DFT (r2SCAN) gives rhombohedral Pd₆La₂B (R-3m, no. 166) a unit cell volume (hexagonal axes) of 472.0 Å³, a number of atoms in the cell of 27 and a volume per atom of 17.48 Å³.